DFT results

crystal  symmetry  functional  result
Mg5ZrPd4  P4/mmm  r²SCAN  shear modulus of elasticity 30.5 GPa; modulus of elasticity in tension 82.3 GPa; Poisson ratio (ν) 0.35; calculated density 6.22 g cm⁻³; bulk modulus of elasticity 91.1 GPa; A_U 3.9
BaLa5P6  C2/m  r2SCAN+rVV10  shear modulus of elasticity 33.6 GPa; modulus of elasticity in tension 86.8 GPa; Poisson ratio (ν) 0.29; calculated density 4.91 g cm⁻³; bulk modulus of elasticity 69.4 GPa; A_U 0.79
BaSr2(O2)3  C2/m  r²SCAN  shear modulus of elasticity 42 GPa; modulus of elasticity in tension 107 GPa
ordered SrTe0.8Se0.2  I4/mmm  r2SCAN+rVV10  shear modulus of elasticity 24.4 GPa; modulus of elasticity in tension 60.2 GPa; Poisson ratio (ν) 0.24; calculated density 4.77 g cm⁻³; bulk modulus of elasticity 37.9 GPa; A_U 0.92